Calculated properties

Calculations on Au1 Pd6 W1 (P4/mmm) with r²SCAN yield a cell volume (8 atoms) of 121.6 Å³.
With r²SCAN, we obtain for Gd1 H1 Ni2 Si1 (Cmcm) a cell volume of 253.4 Å³ and a number of atoms in the cell of 20.
With vdW-DF, we obtain for MgSiO3 post-perovskite (Cmcm) a cell volume of 172.7 Å³ and a number of formula units Z of 4.
With r²SCAN, we obtain for YScMg14 (P4/mmm) a cell volume of 370.9 Å³ and a number of atoms in the cell of 16.